Computed values

| Compound | Symmetry | Functional | Length of lattice vector a [Å] | Lattice parameter b [Å] | Unit-cell parameter c [Å] | D$_{calc}$ [g/cm3] | Average nearest-neighbor distance [Å] | Interaxial angle β in the conventional cell [deg] |
|---|---|---|---|---|---|---|---|---|
| CaIn$_2$SiO$_6$ | Cc, #9 | DFT-r2SCAN | 10.78 | 9.129 | 5.585 | 5.003 | 1.897 | 108.0 |